First-principles data

## Sr2MgS3 in P-3m1
r²SCAN+D3(BJ) results
unit cell volume (Z = 1): 141.6 Å³
volume per atom: 23.60 Å³

## delta-HAlO2 in Pmn21, no. 31
PBE+D3(BJ) results
unit cell volume (8 atoms): 56.65 Å³